At the r2SCAN level, Pt3Cd2Zn (space group #123) shows a net moment of 0.00 μB/atom. At the r2SCAN+U level, Sr2MnFeO5 (space group #46) shows a net moment of 0.00 μB/atom. According to r2SCAN+rVV10, CuSbCl (space group #164) has a net moment of 0.00 μB/atom. At the r2SCAN level, Y2Cu17 (space group R-3m) shows a net moment of 0.00 μB/atom.